Calculated properties

With HSE06 + SOC, we obtain for GaN/In0.25Al0.75N on ZnO(0001) a calculated band gap E_g of GaN of 3.036 eV and a calculated band gap E_g of In0.25Al0.75N of 3.556 eV.